{"compound": "CsK₂Hg₂Br₇", "space_group": "No. 139", "method": "r²SCAN+rVV10", "E above hull [meV/atom]": 43, "cohesive energy E_c [eV/atom]": 2.46, "volumetric mass density [g/cc]": 4.67, "ΔH_f (incl. SOC) [eV/atom]": -1.252}
{"compound": "Ca₆Bi₃As", "space_group": "No. 14", "method": "r²SCAN+rVV10", "E above hull [meV/atom]": 63, "cohesive energy E_c [eV/atom]": 3.48, "volumetric mass density [g/cc]": 4.54, "ΔH_f (incl. SOC) [eV/atom]": -1.062}
{"compound": "Cs₂Ho₂NpSe₆", "space_group": "No. 12", "method": "r²SCAN+rVV10", "remark": "4f levels left out", "E above hull [meV/atom]": 0.0, "volumetric mass density [g/cc]": 5.78, "total mag. moment w/o 4f contribution [μB per formula unit]": 0.00, "ΔH_f (incl. SOC) [eV/atom]": -1.918}
{"compound": "InGeF₃", "space_group": "No. 11", "method": "r²SCAN+rVV10", "E above hull [meV/atom]": 207, "cohesive energy E_c [eV/atom]": 3.94, "volumetric mass density [g/cc]": 4.48}